First-principles data

At the DFT-r2SCAN level, Ti2TaMn3 in P4/mmm shows a hull distance of 5 meV/atom, an E_coh of 4.62 eV atom⁻¹, a total density of states (TDOS) at EF of 0.60 per eV per atom, a bare electronic specific heat coefficient γ of 8.52 mJ/(mol K²), a density of 8.78 g/cc and a formation energy with SOC of -0.127 eV atom⁻¹.